Computed values

* BeGeN2 (No. 26): HSE unit cell volume 72.96 Å³, number of atoms in the cell 8, volume per atom 9.120 Å³
* Zn2In3AlO8 (No. 166): GGA-PBEsol unit cell volume (hexagonal axes) 499.2 Å³, number of formula units Z 3
* Hg3Cd5S7Se (No. 156): AM05 unit cell volume 414.5 Å³, number of atoms in the cell 16
* Zr2MnFe3 (R-3m): r²SCAN unit cell volume (hexagonal axes) 272.2 Å³, number of formula units Z 3
* NaLi2Sb (No. 225): r²SCAN unit cell volume (Z = 4) 315.7 Å³
* YScSe2 (No. 160): r2SCAN+rVV10 unit cell volume (hexagonal axes, Z = 3) 265.1 Å³, volume per atom 22.09 Å³
* ZrCoBi (F-43m): LDA unit cell volume 227.3 Å³, number of formula units Z 4
* Mo4TcSiB2 (I4/mcm): r²SCAN unit cell volume 396.2 Å³, number of atoms in the cell 32
* Nb4Ir4Ga2BiSb (No. 82): PBE0 unit cell volume (Z = 2) 456.2 Å³, volume per atom 19.01 Å³
* ZnS (No. 156): GGA-PBE unit cell volume (20 atoms) 404.0 Å³
* YSeO (No. 64): r2SCAN+D3(BJ) unit cell volume (24 atoms) 426.8 Å³
* CaZrSe3 (No. 11): r²SCAN unit cell volume 558.2 Å³, number of atoms in the cell 20, volume per atom 27.91 Å³
* CsYIn2Cl6 (No. 146): r²SCAN unit cell volume (hexagonal axes, Z = 3) 1071 Å³, volume per atom 35.70 Å³
* Th2OsI2 (No. 166): r2SCAN+rVV10 unit cell volume (hexagonal axes) 499.2 Å³, number of atoms in the cell 15
* K4AgCl5 (No. 79): HSE unit cell volume (Z = 2) 598.8 Å³
* Zn2GaMoO5 (No. 156): r²SCAN unit cell volume 102.7 Å³, number of formula units Z 1